Computed values

Calculations on the (131) surface of Ti3ON (space group C2/m) (slab: large) with BEEF-vdW, on RPBE's structures yield an E_ads(H) from BEEF-vdW of -0.63 eV.